DFT results

Formula & Symmetry & Case & Functional & Remark & Result \\
\hline
monoclinic hafnia & - & Nb_Hf-Va_Hf & HSE06 & Nb_Hf–v_Hf(-4) may not be converged; Nb_Hf–v_Hf can rearrange into a lower defect; v_Hf(-4) may not be converged & binding energy (positive if they attract) (Fermi level at the conduction band's bottom) -0.75 eV \\
rock-salt magnesium oxide & - & Li_Mg-H_i & PBE0 & - & binding energy (positive if they attract) (Li_Mg(-1) + H_i(+1) → Li_Mg–H_i(0)) 1.24 eV; binding energy (positive if they attract) (Li_Mg(-1) + H_i(-1) → Li_Mg–H_i(-2)) -0.31 eV \\
alpha-calcium fluoride & - & La_Ca-Va_F & HSE06 & - & binding energy (positive if they attract) (between neutral defects) 1.01 eV \\
beta-Ga2O3 & C2/m & Mg on Ga's site next to Sn on Ga's site & PBE0 & - & binding energy (positive if they attract) (Mg_Ga(0) + Sn_Ga(+1) → Mg_Ga–Sn_Ga(+1)) 0.18 eV; binding energy (positive if they attract) (Mg_Ga(-1) + Sn_Ga(+1) → Mg_Ga–Sn_Ga(0)) 0.48 eV \\
rutile titanium dioxide & - & F_O-Va_O & r2SCAN & sensitive to the host's soft mode; F_O–v_O(+3) may not be converged & binding energy (positive if they attract) (F_O(+1) + v_O(+2) → F_O–v_O(+3)) -0.02 eV \\
wurtzite AlN & P63mc & C on N's site next to interstitial H & r2SCAN & C_N–H_i(+4) may not be converged & binding energy (positive if they attract) (C_N(+3) + H_i(+1) → C_N–H_i(+4)) 0.20 eV \\
monoclinic zirconium dioxide & P2_1/c & Mg_Zr-Si_Zr & r2SCAN & the host may rearrange around Mg_Zr–Si_Zr(0) & binding energy (positive if they attract) (Mg_Zr(0) + Si_Zr(0) → Mg_Zr–Si_Zr(0)) 1.12 eV \\
rutile tin dioxide & P4_2/mnm & F_O-Ga_Sn & HSE06 & - & binding energy (positive if they attract) (Fermi level at the valence band's top) 0.13 eV; binding energy (positive if they attract) (Fermi level at mid-gap) 0.79 eV; binding energy (positive if they attract) (Fermi level at the conduction band's bottom) 0.79 eV; binding energy (positive if they attract) (between neutral defects) 2.95 eV \\
wurtzite gallium nitride & - & Sc_Ga-Zn_Ga & HSE06 & - & binding energy (positive if they attract) (Fermi level at the valence band's top) 0.03 eV; binding energy (positive if they attract) (Fermi level at mid-gap) 0.03 eV; binding energy (positive if they attract) (Fermi level at the conduction band's bottom) 0.03 eV; binding energy (positive if they attract) (between neutral defects) 0.03 eV \\
diamond cubic Si & Fd-3m & Sn on Si's site next to Te on Si's site & HSE06 & - & binding energy (positive if they attract) (Fermi level at the valence band's top) 0.18 eV; binding energy (positive if they attract) (Fermi level at mid-gap) 0.18 eV; binding energy (positive if they attract) (Fermi level at the conduction band's bottom) 0.13 eV; binding energy (positive if they attract) (between neutral defects) 0.13 eV \\
hafnium silicate (HfSiO4) & I4_1/amd & Si_Hf-Ti_Hf & HSE06 & - & binding energy (positive if they attract) (Si_Hf(+1) + Ti_Hf(0) → Si_Hf–Ti_Hf(+1)) 0.37 eV; binding energy (positive if they attract) (Si_Hf(0) + Ti_Hf(0) → Si_Hf–Ti_Hf(0)) 0.29 eV; binding energy (positive if they attract) (Si_Hf(0) + Ti_Hf(-1) → Si_Hf–Ti_Hf(-1)) 0.44 eV; binding energy (positive if they attract) (Si_Hf(-1) + Ti_Hf(-1) → Si_Hf–Ti_Hf(-2)) 0.16 eV; binding energy (positive if they attract) (Si_Hf(-2) + Ti_Hf(-1) → Si_Hf–Ti_Hf(-3)) -0.30 eV \\
quartz-type germania & - & N_O-Va_O & HSE06 & N_O–v_O(+1) has rearranged away from the named sites & binding energy (positive if they attract) (N_O(0) + v_O(+1) → N_O–v_O(+1)) 2.84 eV \\
rhombohedral LaAlO3 & R-3c & N on O's site next to Sr on La's site & PBE0 & the host may rearrange around N_O–Sr_La(+1); the host may rearrange around N_O(+2) & binding energy (positive if they attract) (N_O(+2) + Sr_La(-1) → N_O–Sr_La(+1)) 0.45 eV \\
bixbyite In2O3 & Ia-3 & Hf on In's site next to a vacancy of In & HSE06 & Hf_In–v_In(+2) can rearrange into a lower defect; the host may rearrange around Hf_In–v_In(+2); the host may rearrange around v_In(+1) & binding energy (positive if they attract) (Hf_In(+1) + v_In(+1) → Hf_In–v_In(+2)) 0.20 eV \\
IGZO (InGaZnO4) & P2/m & Sn_Ga-Va_In, ordered alloy phase & HSE06 & the host may rearrange around Sn_Ga–v_In(+1); Sn_Ga–v_In can rearrange into a lower defect; the host may rearrange around v_In(0) & binding energy (positive if they attract) (Sn_Ga(+1) + v_In(0) → Sn_Ga–v_In(+1)) 0.21 eV \\
zinc-blende gallium arsenide & - & S_As-Va_As & HSE06 & S_As–v_As(-1) can rearrange into a lower defect; the host may rearrange around S_As–v_As(-1); S_As–v_As can rearrange into a lower defect; v_As can rearrange into a lower defect & binding energy (positive if they attract) (S_As(+1) + v_As(-1) + e⁻ → S_As–v_As(-1)) 0.61 eV \\
wurtzite zinc oxide & - & In_Zn-S_O & PBE0 & - & binding energy (positive if they attract) (In_Zn(+1) + S_O(0) → In_Zn–S_O(+1)) -0.10 eV \\
2H-molybdenum disulphide & P6_3/mmc & Se_S-Ti_Mo & HSE06 & - & binding energy (positive if they attract) (Fermi level at the valence band's top) -0.05 eV; binding energy (positive if they attract) (Fermi level at mid-gap) -0.02 eV; binding energy (positive if they attract) (Fermi level at the conduction band's bottom) -0.02 eV; binding energy (positive if they attract) (between neutral defects) -0.05 eV \\
HfZrO4 & Pc & Mg on Hf's site next to W on Hf's site, an ordered alloy & HSE06 & - & binding energy (positive if they attract) (Fermi level at mid-gap) 0.87 eV \\
alpha-aluminum oxide & R-3c & C_Al-Ca_Al & HSE06 & C_Al–Ca_Al(-6) can rearrange into a lower defect; C_Al–Ca_Al(-6) has rearranged away from the named sites; the host may rearrange around C_Al–Ca_Al(-6); C_Al–Ca_Al(-6) may not be converged; the host may rearrange around C_Al(-3) & binding energy (positive if they attract) (Fermi level at the conduction band's bottom) 0.73 eV \\
cubic yttria & Ia-3 & Al_Y-Ca_Y & r2SCAN & - & binding energy (positive if they attract) (Al_Y(+1) + Ca_Y(-1) → Al_Y–Ca_Y(0)) 0.46 eV; binding energy (positive if they attract) (Al_Y(0) + Ca_Y(-1) → Al_Y–Ca_Y(-1)) 0.10 eV \\
zinc-blende gallium phosphide & - & Cd_Ga-O_P & HSE06 & - & binding energy (positive if they attract) (Fermi level at the valence band's top) 1.13 eV; binding energy (positive if they attract) (Fermi level at mid-gap) 1.13 eV; binding energy (positive if they attract) (Fermi level at the conduction band's bottom) 0.22 eV; binding energy (positive if they attract) (between neutral defects) 2.51 eV \\
α-quartz silica & - & C_O-S_O & HSE06 & C_O–S_O(+3) may not be converged; S_O(+2) may not be converged; the host may rearrange around S_O(+2) & binding energy (positive if they attract) (Fermi level at the valence band's top) 0.68 eV \\
zinc-blende indium phosphide & F-43m & N_P-Si_In & HSE06 & - & binding energy (positive if they attract) (N_P(0) + Si_In(+1) → N_P–Si_In(+1)) -0.02 eV \\